Simulation summary

Zn2Ga6Al in R3 was studied in r²SCAN, where its mean Bader charge on zinc atoms equals -0.15 e, its mean Bader charge on gallium atoms equals -0.13 e and its mean Bader charge on aluminum atoms equals 1.07 e. Pd8SiBi2 in C2/m was studied in r²SCAN, where its DOS at E$_{F}$ equals 0.37 per eV per atom. Ca2LuTaO6 in P21/c was studied in r²SCAN, where its distance between the nearest tantalum and oxygen atoms equals 1.99 Å, its distance between the nearest lutetium and oxygen atoms equals 2.19 Å and its distance between the nearest calcium and oxygen atoms equals 2.32 Å. Within GW (G0W0@PBEsol), ZrRhP in F$\bar{4}$3m (remark: doubtful: the step to a band edge, which was taken from another method's bands, may not hold here) is found to have a computed band gap of 1.66 eV.